Calculations on BaCaCdAs2 (Cmc21) with r2SCAN+D3(BJ)-ATM yield a unit cell volume of 559.9 Å³ and a number of formula units Z of 4.
With PET-MAD-S 1.6 (machine-learned potential), we obtain for TiAg2 (P4/nmm) a unit cell volume (Z = 2) of 103.2 Å³.
Calculations on SmZn3 (R-3m) with GGA-PBE yield a unit cell volume (hexagonal axes) of 680.8 Å³ and a number of atoms in the cell of 36.
With r2SCAN+rVV10, we obtain for In3NbS6 (Imm2) a unit cell volume (80 atoms) of 1779 Å³.
With r2SCAN+U, we obtain for Na2InPuBr8 (P2/m) a unit cell volume (Z = 1) of 388.8 Å³.
Calculations on trifluoroamine oxide (R3m) with r2SCAN+D4 yield a unit cell volume (hexagonal axes) of 219.8 Å³ and a number of atoms in the cell of 15.
Calculations on titanium(III) nitride with r²SCAN yield a unit cell volume of 76.24 Å³, a number of atoms in the cell of 8 and a volume per atom of 9.530 Å³.
Calculations on RbCd4As3 (C2/m) with GGA-PBE yield a unit cell volume of 451.1 Å³ and a number of atoms in the cell of 16.
With r²SCAN, we obtain for SrCeN2 (R-3m) a unit cell volume (hexagonal axes, Z = 3) of 205.7 Å³.
Calculations on Li2BaMg2Ge2 (R-3m) with r2SCAN+rVV10 yield a unit cell volume (hexagonal axes, 21 atoms) of 474.2 Å³.
With HSE12+SOC, we obtain for SrRu2P2 (Fmmm) a unit cell volume (20 atoms) of 360.7 Å³.
Calculations on Eu5Pb2P6 (Pbam) with PBE+U yield a unit cell volume of 704.1 Å³ and a number of formula units Z of 2.
With PBE+U, we obtain for GdRh6Si4 (P-6m2) a unit cell volume (Z = 1) of 162.1 Å³ and a volume per atom of 14.74 Å³.
Calculations on ZrAg5 (P-62m) with PET-OMAD-S (machine-learned potential) yield a unit cell volume of 104.1 Å³ and a number of formula units Z of 1.
With r2SCAN0, we obtain for Rb3ReO5 (P-1) a unit cell volume of 761.4 Å³, a number of atoms in the cell of 36 and a volume per atom of 21.15 Å³.
With GGA-PBEsol, we obtain for LaY3O (P4/mmm) a unit cell volume (Z = 1) of 121.5 Å³.
Calculations on C34H42N6NiS4 (P-1) with vdW-DF3-opt1 yield a unit cell volume (Z = 1) of 846.1 Å³.
With optB88-vdW, we obtain for A15 Ta3Si (Pm-3n) a unit cell volume of 134.4 Å³, a number of formula units Z of 2 and a volume per atom of 16.79 Å³.
Calculations on diiridium trisulfide (Pbcn) with r²SCAN yield a unit cell volume (Z = 4) of 316.0 Å³.
With HISS, we obtain for Cu2NiSiS3Te (Cm) a unit cell volume of 314.5 Å³ and a number of formula units Z of 2.
Calculations on Co3Ni2Si10 (I4/mmm) with r²SCAN yield a unit cell volume (30 atoms) of 378.0 Å³.
Calculations on Nb2S5 (I4/mmm) with GGA-PBEsol yield a unit cell volume (14 atoms) of 471.1 Å³.
Calculations on GaBAl3N5 (Cm) with PET-OMat-S (machine-learned potential) yield a unit cell volume (20 atoms) of 197.4 Å³.
With r²SCAN, we obtain for TaVHgC (P-3m1) a unit cell volume of 116.4 Å³ and a number of atoms in the cell of 8.
Calculations on InAlAs2 (P3m1) with HSE yield a unit cell volume of 102.1 Å³, a number of formula units Z of 1 and a volume per atom of 25.52 Å³.
With GGA-PBEsol, we obtain for Sc5Nb3Fe6Be9Al (R3m) a unit cell volume (hexagonal axes) of 889.9 Å³ and a number of atoms in the cell of 72.
With GGA-PBE, we obtain for Hg2CdSeTe2 (I-4m2) a unit cell volume (12 atoms) of 416.3 Å³.
Calculations on HfTa2ReOsB2 (Amm2) with r²SCAN yield a unit cell volume of 187.5 Å³ and a number of atoms in the cell of 14.
Calculations on RbNaBe2F6 (P-1) with r²SCAN yield a unit cell volume of 287.6 Å³, a number of atoms in the cell of 20 and a volume per atom of 14.38 Å³.
Calculations on HgMg5S3Se3 (P3m1) with SCAN+rVV10 yield a unit cell volume (12 atoms) of 295.0 Å³.
With HSE, we obtain for K2Sr2Ge2O7 (P-3) a unit cell volume of 243.0 Å³ and a number of atoms in the cell of 13.
Calculations on InGaPSb (R3m) with PW91 yield a unit cell volume (hexagonal axes, 12 atoms) of 342.7 Å³.